DFT results

Task: estimate the r²SCAN result for In5Sn4Bi [P4/mmm].
Answer: average Bader volume per In atom 25.3 Å3, average Bader volume per Sn atom 28.5 Å3 and average Bader volume per Bi atom 32.3 Å3